Simulation summary

- Ag3PtSbTe4 (Pbca): r²SCAN+rVV10 total spin moment 0.00 μB/formula unit
- Zr5O8Se2 (I-4m2): DFT-r2SCAN total spin moment 0.00 μB/formula unit